Simulation summary

Q: What does DFT (PBE) give for YCl (yttrium monochloride) (R-3m)?
A: The cell volume (hexagonal axes, 12 atoms) is 374.3 Å³ and the volume per atom is 31.19 Å³.

Q: What does r2SCAN meta-GGA give for SrB$_6$ (strontium boride) (Pm-3m)?
A: The volume of the unit cell is 73.62 Å³ and the number of atoms in the cell is 7.

Task: estimate the r2SCAN meta-GGA result for Lu$_4$Ba$_3$O$_9$ (R32).
Answer: cell volume (hexagonal axes, Z = 3) 775.7 Å³

Q: What does DFT (PBEsol) give for ordered Sn$_{0.125}$Ge$_{0.75}$Si$_{0.125}$ (I-4)?
A: The unit cell volume is 379.3 Å³ and the number of atoms in the cell is 16.

Q: What does DFT (PBEsol) give for Ga4N3As (Pmm2)?
A: The conventional cell volume (8 atoms) is 108.8 Å³.

Q: What does DFT (PBEsol) give for SnGeSi$_4$ (P-1)?
A: The unit cell volume is 270.0 Å³ and the number of formula units Z is 2.

Task: estimate the r2SCAN+U+rVV10 result for the yttrium bismuth cobalt oxide YBiCoO6 (P21/c, monoclinic).
Answer: unit cell volume (36 atoms) 440.3 Å³ and volume per atom 12.23 Å³

Task: estimate the rigid-ion Morse (force field) result for Ge3SiO8 (Cmmm).
Answer: unit cell volume 219.3 Å³ and number of formula units Z 2

Q: What does DFT (PBEsol) give for NbTaLa$_2$O$_8$ (P2)?
A: The unit cell volume is 162.2 Å³, the number of atoms in the cell is 12 and the volume per atom is 13.52 Å³.

Q: What does DFT (PBEsol) give for Lu$_3$LaN$_2$Se$_2$F$_2$ (Cm)?
A: The unit cell volume (Z = 2) is 369.2 Å³.

Q: What does r2SCAN meta-GGA give for olivine lithium iron(II) arsenate (Pnma) (remark: not the ground state)?
A: The unit-cell volume is 310.7 Å³ and the number of formula units Z is 4.

Q: What does SevenNet-0 (machine-learned potential) give for Co$_4$Fe$_5$Si$_3$ (Imm2)?
A: The cell volume V (24 atoms) is 265.3 Å³.

Task: estimate the GFN1-xTB (tight binding) result for ordered MoS$_{1.5}$Se$_{0.5}$ (P3m1) (remark: doubtful: it relaxed to a cell whose proportions differ from the given one's by over 8%).
Answer: cell volume (6 atoms) 110.7 Å³

Q: What does r2SCAN meta-GGA give for NiNbGe (Pnma)?
A: The unit cell volume (Z = 4) is 169.7 Å³.

Q: What does DFT (PBE) give for Ta3NbBi4 (C2)?
A: The unit cell volume is 371.0 Å³ and the number of formula units Z is 2.

Q: What does DFT (PBEsol) give for Ir$_3$La (R-3m)?
A: The unit cell volume (hexagonal axes, Z = 9) is 653.3 Å³.